First-principles data

When CsYGe2Cl8 (P-1, No. 2) is calculated with r²SCAN+rVV10, the unit cell volume is 368.0 Å³, the number of atoms in the cell is 12 and the volume per atom is 30.67 Å³.
When K3(N3)S (Pnma, No. 62) is calculated with r²SCAN+rVV10, the volume of the conventional unit cell (Z = 4) is 766.4 Å³ and the volume per atom is 27.37 Å³.
We ran WC on Cs2NaAgF6 (Fm-3m, No. 225) and found that its unit cell volume (40 atoms) is 690.6 Å³.
When GeC2O6 (C222, No. 21) is calculated with PBEsol, the cell volume is 188.8 Å³ and the number of atoms in the cell is 18.
When Zr3Al2N (P4132, No. 213) is calculated with r²SCANh, the cell volume V is 401.0 Å³, the number of atoms in the cell is 24 and the volume per atom is 16.71 Å³.
We ran HSE06 on Ga2AlAsTe3 (Cm) and found that its cell volume is 404.7 Å³, its number of formula units Z is 2 and its volume per atom is 28.91 Å³.
We ran PBEsol on PbGeS2 (P4/mmm, No. 123) and found that its conventional cell volume (4 atoms) is 90.92 Å³.
We ran r²SCAN+rVV10 on YIr2In7 (I4/mmm, No. 139) and found that its cell volume (20 atoms) is 445.4 Å³ and its volume per atom is 22.27 Å³.